orthorhombic CoInAs [Pmn2_1, No. 31] was studied in r2SCAN meta-GGA, where its shortest Co–As distance equals 2.23 Å and its shortest Co–In distance equals 2.57 Å.
N replacing O (N_O) in triclinic Na4GeO4 [P-1, No. 2] (2i site, fractional coordinates 0.35, 0.85, 0.93, growth regime where this defect forms most readily) was studied in r2SCAN with HSE06 band edges, where its energy of formation for net charge 0 with the electron chemical potential at the VBM equals 1.83 eV and its energy of formation for net charge -1 with the electron chemical potential at the VBM equals 5.00 eV.
triclinic Hf3ScGe4Sb4 [P-1, No. 2] was studied in SOGGA (remark: doubtful: it includes the strain energy of another functional's geometry), where its configurational energy (I4mm ordering taken as zero) equals 0.627 meV/atom.
triclinic C18H9Cl2N3O3 [P-1, No. 2] was studied in r2SCAN meta-GGA, where its E_g (r2SCAN, no SOC) equals 3.11 eV.
Holes in rhombohedral BaSr2(AsO4)2 [R-3m, No. 166] was studied in HSE06 + spin-orbit coupling (remark: The holes are so heavy that they may hop rather than move in bands, which the calculation assumes), where its maximum PF/τ at 300 K equals 16 ×10¹⁰ W/(m K² s), its maximum PF/τ at 600 K equals 19 ×10¹⁰ W/(m K² s) and its maximum PF/τ at 900 K equals 20 ×10¹⁰ W/(m K² s).
Within r2SCAN with HSE06 band edges, Ba vacancy in BaB2Se6 [Cmce] (remark: further charges may be stable) is found to have a number of unpaired spins in charge state 0 of 2 and a number of unpaired spins in charge state -2 of 0.00.
cubic AlAsTe [P2_13, No. 198] was studied in r2SCAN meta-GGA, where its bulk modulus K equals 68 GPa.
tetragonal BaGeN2 [I-42d, No. 122] was studied in r2SCAN meta-GGA (remark: has imaginary modes; without LO-TO splitting), where its highest-frequency Γ mode without LO–TO splitting equals 789 cm-1.
orthorhombic ScZrNi2 [Amm2, No. 38] was studied in r2SCAN meta-GGA, where its first-neighbor distance r(Ni–Ni) equals 2.58 Å, its shortest Sc–Ni distance equals 2.65 Å and its shortest Zr–Ni distance equals 2.65 Å.
tetragonal MgPaF6 [I4/m, No. 87] was studied in HSE06 hybrid DFT, where its calculated E_gap equals 3.9 eV.
Within r2SCAN meta-GGA, orthorhombic Hf2IrPd [Cmcm, No. 63] is found to have a product of resistivity and electron mean free path along the least favourable axis of 40.6 ×10⁻¹⁶ Ω m².
hexagonal CsIrTe2 [P6_3/mmc, No. 194] was studied in r2SCAN meta-GGA (remark: without LO-TO splitting), where its highest-frequency Γ mode without LO–TO splitting equals 173 cm-1.
Ca3Fe3N5 [P-1] was studied in r2SCAN meta-GGA, where its bulk modulus K equals 110 GPa.
rhombohedral NaCd6F12 [R-3, No. 148] was studied in r2SCAN meta-GGA, where its Cd 4d contribution to N(E_F) in states per eV per Cd atom equals 0.00 and its F 2p contribution to N(E_F) in states per eV per F atom equals 0.015.
Within r2SCAN+U, monoclinic BaCu(TeO3)2 [C2/c, No. 15] is found to have a total magnetic moment per atom of 0.0 μB/atom.
Within r2SCAN+U, A-site-ordered perovskite NdCu3Ru4O12 is found to have an average Bader charge of Nd of 2.22 e, an average Bader charge of Cu of 1.15 e, an average Bader charge of Ru of 1.80 e and an average Bader charge of O of -1.07 e.
Within r2SCAN+rVV10, trigonal Cs3BrCl2 [P-3m1, No. 164] is found to have a shortest Cs–Cl distance of 3.47 Å and a shortest Cs–Br distance of 3.59 Å.
tetragonal Ta2NbGa2 [P4/mbm, No. 127] was studied in MS-PBEl, where its average DOS within approximately ±0.2 eV of the Fermi level equals 0.332 states/eV per atom.
Within r2SCAN meta-GGA, chalcopyrite MgSiAs2 (102) (remark: on (102), nearest to As and Si) is found to have a r2SCAN activation energy for H2 dissociation from the gas phase of 0.454 eV, a r²SCAN barrier height ΔE‡ for dissociating adsorbed H2 of 0.56 eV and a transition-state energy E_TS for dissociative adsorption of H2 (r²SCAN) of 0.45 eV.
Within r2SCAN meta-GGA, BaPtIn [P213] is found to have an enthalpy of formation of -0.8 eV per atom.
Within r2SCAN+rVV10, P replacing Se (P_Se) (next to 4 Zn) in trigonal HgZn3Se2Te2 [P3m1, No. 156] (1 in every 8 substituted) is found to have a ΔE_sub of 1.3 eV.
BaGd2O4 [Pnma] was studied in r2SCAN meta-GGA, where its mass-specific heat capacity at 300 K equals 0.298 J g⁻¹ K⁻¹.
tetragonal Al3P2Sb [I-4m2, No. 119] (-1% uniaxial deformation along [001]) was studied in r2SCAN meta-GGA, where its lowest zone-center optical phonon frequency (negative if imaginary) equals 90.22 cm-1, its κ_l,avg (300 K) equals 35.46 W/mK, its phonon thermal conductivity perpendicular to the c-axis at 300 K equals 41.60 W/mK and its average lattice thermal conductivity of the isotopically pure crystal at 300 K equals 36.02 W/mK.
tetragonal La2Ir3AgGa4 [P-4m2, No. 115] was studied in r2SCAN meta-GGA, where its interband ε_2 at 3 eV equals 12 and its interband ε_2 at 5 eV equals 6.8.
orthorhombic MgNi3In2 [Cmmm, No. 65] was studied in r2SCAN meta-GGA, where its abs(C_Q) for In equals 35.7 MHz and its highest nuclear quadrupole resonance frequency of indium equals 5.95 MHz.
NaYb2F7 [Cmm2] was studied in r2SCAN meta-GGA, where its E_above_hull equals 57 meV/atom, its cohesive energy of the solid equals 4.99 eV per atom, its density equals 4.93 g/cc and its ΔH_f (incl. SOC) equals -3.884 eV per atom.
Within DFT (PBEsol), MgHgTe2 [I-42d] (at 2 GPa) is found to have a lowest zone-center optical phonon frequency (negative if imaginary) of 18.67 cm-1.
a-Zn–In–O (38.1 at.% Zn, 9.5 at.% In and 52.4 at.% O) was studied in r2SCAN+rVV10 (remark: a learned potential made the glass), where its c_v (harmonic, 100 K) equals 0.219 J g⁻¹ K⁻¹, its c_v (harmonic, 150 K) equals 0.309 J g⁻¹ K⁻¹, its c_v (harmonic, 200 K) equals 0.375 J g⁻¹ K⁻¹, its c_v (harmonic, 250 K) equals 0.423 J g⁻¹ K⁻¹, its c_v (harmonic, 300 K) equals 0.456 J g⁻¹ K⁻¹ and its c_v (harmonic, 400 K) equals 0.496 J g⁻¹ K⁻¹.
Within r2SCAN meta-GGA, Rh4ZnSi2 [P4/mmm] is found to have a shear elastic modulus of 99 GPa and a modulus of elasticity in tension of 259 GPa.
triclinic ReBr2Cl3 [P-1, No. 2] was studied in r2SCAN+rVV10, where its N(E_F) including spin-orbit coupling equals 0.52 per eV per atom.
Within r2SCAN meta-GGA, EuAu2Si2 [I4/mmm] is found to have a product of resistivity and electron mean free path along the least favourable axis of 16.3 ×10⁻¹⁶ Ω m².
HfTiPd6 [P63/mmc] was studied in r2SCAN, for the best-conducting or the mean polarisation (remark: above a zero of ε1 at 0.57 eV that is too damped to count), where its lowest plasmon energy ħω_p (highest-conductivity or averaged polarization) equals 9.42 eV.